DFT results

DFT-r2SCAN predicts that Si→As substitution at the HfSi2(010)/Si(001) junction interface (incorporated dose: 0.42x10^14 at/cm2) (remark: an idealized interface; this method failed its lab check) has a ΔΦBn (doped − undoped) of -0.02 eV. DFT-HSE06 gives Ti impurity at the Ni site of the NiGe(101)/Ge(111) heterointerface (incorporated dose: 1.79x10^14 at/cm2) (remark: a coarse k-mesh; an idealized interface; the same calculation in r2SCAN failed its lab check) a ΔΦBn (doped − undoped) of 0.10 eV.